Computed values

Within HSE06 hybrid DFT, CsCl-type SrTe (#221) is found to have an effective mass of electrons of 0.35 mₑ.